Simulation summary

We ran AMSET, without screening, in r2SCAN with spin-orbit coupling on tetragonal HgBeTe2 (I-42d, No. 122) (temperature: 900, carriers: electrons, doping: 19) and found that its thermoelectric power from AMSET for 10¹⁹ electrons/cm³ at 900 K is -462 μV/K. We ran AMSET without the carriers' screening of phonons (r2SCAN's bands fitted to HSE06's, with spin-orbit coupling) on In18O19 (Imm2) (temperature: 900, bands: hse06, carriers: electrons, doping: 19) and found that its thermoelectric power from AMSET for 10¹⁹ electrons/cm³ at 900 K is -248 μV/K, its peak n-type thermoelectric power factor S²σ at 900 K from AMSET is 3.4 μW/(cm K²), its maximum n-type power factor along the best axis at 900 K (AMSET) is 5.0 μW/(cm K²), its AMSET n-type PF_best/PF_worst at 900 K and the optimal doping for the best axis is 1.9 and its peak dimensionless figure of merit for electron carriers at 900 K with an assumed phonon thermal conductivity κ_ph is 0.24. We ran AMSET without the carriers' screening of phonons (r2SCAN's bands fitted to HSE06's, with spin-orbit coupling) on rhombohedral BaSrBiI (R3m, No. 160) (temperature: 900, bands: hse06, carriers: electrons, doping: 19) and found that its thermoelectric power from AMSET for 10¹⁹ electrons/cm³ at 900 K is -440 μV/K, its peak n-type thermoelectric power factor S²σ at 900 K from AMSET is 14.2 μW/(cm K²), its maximum n-type power factor along the best axis at 900 K (AMSET) is 14.2 μW/(cm K²), its AMSET n-type PF_best/PF_worst at 900 K and the optimal doping for the best axis is 1.0 and its peak dimensionless figure of merit for electron carriers at 900 K with an assumed phonon thermal conductivity κ_ph is 0.74. We ran AMSET without the carriers' screening of phonons (r2SCAN's bands fitted to HSE06's, with spin-orbit coupling) on rhombohedral Bi3AsTe6 (R3m, No. 160) and found that its thermoelectric power from AMSET for 10¹⁹ electrons/cm³ at 900 K is -108 μV/K, its intrinsic electron–polar-phonon scattering rate at 900 K is 111.6 per ps and its relative contribution of polar optical phonons to electron scattering in the pure crystal at 900 K is 88 %.